First-principles data

[DFT (PBEsol)] V3Ta [Fm-3m]: cell volume V = 227.0 Å³, number of atoms in the cell = 16
[MACE-MPA-0+D3(BJ) (machine-learned potential)] MgSnCd2O4 [Pmm2]: cell volume V (Z = 1) = 126.6 Å³
[DFT (r2SCAN)] Nb4C3N [R-3m]: cell volume V (hexagonal axes) = 266.2 Å³, number of formula units Z = 3, volume per atom = 11.09 Å³
[r2SCAN+rVV10] Mo2PrSi2C [P4/mmm]: cell volume V (Z = 1) = 96.48 Å³